Calculated properties

With r2SCAN+rVV10, we obtain for rhombohedral Mg₂TeSe (space group R3m) a maximum thickness-mode coupling k_t² for longitudinal bulk acoustic waves of 1.3 %, a maximum longitudinal piezoelectric strain coefficient of 5.2 pC/N, a piezoelectric coefficient e33 along the direction of its maximum of 0.25 C/m2, a maximum e31,f of 0.19 C/m2, a maximum longitudinal piezoelectric voltage coefficient of 81.7 mV m/N and a maximum piezoelectric energy-harvesting FOM (e31,f)²/(ε_0ε_r) of 0.6 GPa.